{"formula": "C10H28Co2N2O18", "sg": "P-1, no. 2", "xc": "r²SCAN+U+rVV10", "mean atomic volume [Å³ per atom]": 7.9}
{"formula": "Ni2AgAl3", "sg": "P3m1, no. 156", "xc": "HSE03", "mean atomic volume [Å³ per atom]": 14.0}